Calculated properties

* CuInGa<sub>4</sub>S<sub>8</sub> (copper indium gallium sulfide) [P-42m], at the lattice parameters of CuInGa<sub>4</sub>Se<sub>8</sub>: Hartree-Fock calculated band gap 8.22 eV
* C17H17ClIN3O [Cc]: r2SCAN+rVV10 calculated band gap 2.77 eV
* LaPdMnGe2 [F222]: HSE06 hybrid DFT calculated band gap 0.00 eV
* MgHfPtZn [F-43m]: DFT (PBEsol) calculated band gap 0.00 eV
* BaSnAs<sub>2</sub>O<sub>8</sub> [C2/m]: HSE06 hybrid DFT calculated band gap 4.84 eV
* NbK<sub>2</sub>AsO<sub>6</sub> [Fm-3m]: GW (G₀W₀@r2SCAN) calculated band gap 3.66 eV
* Ba3NiO4 [R-3c]: vdW-DF calculated band gap 0.60 eV
* Ra<sub>7</sub>Ba<sub>25</sub>O<sub>32</sub> (radium barium oxide) [R-3m]: HSE06 hybrid DFT calculated band gap 3.23 eV
* SbAsTe<sub>2</sub>Se [R3m]: HSE06 with spin-orbit coupling calculated band gap 0.38 eV
* KBa2MnCl8 [P-1]: HSE06 hybrid DFT calculated band gap 2.04 eV
* Ti<sub>2</sub>Ru<sub>6</sub>C (titanium ruthenium carbide) [Fm-3m]: vdW-DF-cx calculated band gap 0.00 eV
* CePu<sub>2</sub>Br<sub>8</sub> (cerium plutonium bromide) [Cm]: HSE06 hybrid DFT calculated band gap 0.14 eV
* Zn3Bi2 [P-3m1]: HSE12s calculated band gap 0.00 eV
* BaLa<sub>2</sub>Ir intermetallic [R3m]: MS-B86bl calculated band gap 0.00 eV
* La<sub>3</sub>CoAlS<sub>7</sub> (lanthanum cobalt aluminum sulfide) [P6<sub>3</sub>], FM: DFT (PBEsol) calculated band gap 0.00 eV
* Ti<sub>6</sub>CoS<sub>2</sub> (titanium cobalt sulfide) [P-62m]: HSE06 hybrid DFT calculated band gap 0.00 eV
* boron monoselenide (BSe) [R-3m]: HSE06 hybrid DFT calculated band gap 2.65 eV
* Co<sub>3</sub>NiAl<sub>2</sub> intermetallic [Cm], ε<sub>biax</sub> = +0.8% in the (100) plane: DFT (PBEsol) calculated band gap 0.00 eV
* CsNaSn<sub>2</sub>O<sub>3</sub> (cesium sodium tin oxide) [C2]: r2SCANh calculated band gap 2.61 eV
* CaZn<sub>2</sub>As<sub>2</sub> (calcium zinc arsenide) [P-3m1]: HSE06 hybrid DFT calculated band gap 1.25 eV
* ordered W<sub>0.5</sub>Mo<sub>0.5</sub>O<sub>3</sub> [R3]: HSE06 hybrid DFT calculated band gap 3.30 eV
* Mn2InSn [P4/mmm]: rev-vdW-DF2 (remark: not the ground state) calculated band gap 0.00 eV
* theta-aluminum oxide: mBJ calculated band gap 6.61 eV [experiment: band gap 7.4 eV (θ)]
* Cs<sub>2</sub>K<sub>2</sub>HgSb<sub>2</sub> (cesium potassium mercury antimonide) [R-3m]: AM05 calculated band gap 0.93 eV